DFT results

calcium hydride fluoride in Pmmn | CHGNet 0.3.0 (machine-learned potential) | conventional cell volume (6 atoms): 82.55 Å³
orthoferrite YFeO3 | r2SCAN+U | conventional cell volume (Z = 4): 225.8 Å³
KScTe2 in R-3m | r²SCAN | conventional cell volume (hexagonal axes): 391.2 Å³ | number of formula units Z: 3 | volume per atom: 32.60 Å³
Li2CaMgBr4Cl2 in P1 | PET-MAD-S 1.6+D3(BJ) (machine-learned potential) | conventional cell volume (Z = 1): 240.9 Å³
ZrOsIrAl in F-43m | GGA-PBEsol | conventional cell volume: 246.4 Å³ | number of formula units Z: 4 | volume per atom: 15.40 Å³
CuAlSiO4 in R3c | r²SCAN | conventional cell volume (hexagonal axes, Z = 18): 2017 Å³ | volume per atom: 16.01 Å³
Ru2Ge3 in Pbcn | HSE06 | conventional cell volume (40 atoms): 597.6 Å³
Hf2SnN MAX phase in P63/mmc | r²SCAN | conventional cell volume (Z = 2): 133.0 Å³
Y4Mo4O11 in Pbam | r2SCAN+rVV10 | conventional cell volume (Z = 4): 948.5 Å³
Ti3Zn in Pm-3m | PW91 | conventional cell volume (Z = 1): 64.54 Å³
Rb2NiBr5 in I4mm | r²SCAN | conventional cell volume (Z = 2): 550.3 Å³
PbZr3Si4O16 in P-4m2 | r2SCAN+rVV10 | conventional cell volume (Z = 1): 265.0 Å³ | volume per atom: 11.04 Å³